Computed values

orthorhombic ordered Mg₀.₂₅Cd₀.₆₂₅Hg₀.₁₂₅S (space group Fmm2, orthorhombic) by PBEsol => unit-cell volume (64 atoms) 1548 Å³